Calculated properties

Q: What does r2SCAN give for Gd2O3 [R-3c, rhombohedral] (600 K)?
A: The wavenumber below which vibrational modes carry 50% of the heat current is 51 cm-1 and the wavenumber below which vibrational modes carry 90% of the heat current is 143 cm-1.

Q: What does HSE06 give for ZnSnCl6 [R-3] (on the lattice of CdSnCl6)?
A: The lowest q = 0 optical phonon frequency ν_opt (minus sign if imaginary) is 13.66 cm-1.

Q: What does LDA give for stillwellite-type CaBPO5?
A: The calculated VBM–CBM gap is 5.33 eV.

Q: What does HSE06 give for Al6YBN8 [P3m1, trigonal]?
A: The volume is 10.7 Å³ per atom.

Task: estimate the r2SCAN result for InZn5Hf6 [Immm, orthorhombic].
Answer: zz component of the In electric-field-gradient tensor in its principal axis system -5.97 ×10²¹ V/m², ηQ(In) 0.41, In quadrupolar coupling magnitude 111 MHz and highest In NQR frequency 18.3 MHz

Task: estimate the r2SCAN result for PbAg2I4 [C2/m, monoclinic].
Answer: density ρ 5.652 g/cm3, mean nearest-neighbour (NN) spacing 2.879 angstrom, a 15.01 angstrom, length of lattice vector b 4.746 angstrom, c lattice constant 7.878 angstrom and conventional unit cell angle β 103.0 deg

Q: What does a fit to the RPA's screening (on r²SCAN's bands) give for α-Cd3TeO6?
A: The screening parameter μ is 1.43 Å⁻¹.

Q: What does r²SCAN with HSE06 band edges give for a Co dopant on a Mg site in Mg2SiSe4 [Pnma, orthorhombic] (site at 0 0 0, multiplicity 4, Wyckoff letter a)?
A: The (+1/0) defect level above the top of the valence band is 0.68 eV, the donor ionization energy (+1/0) is 2.39 eV, the acceptor ionization energy (0/−1) is 2.13 eV and the (0/−1) defect level below the bottom of the conduction band is 0.94 eV.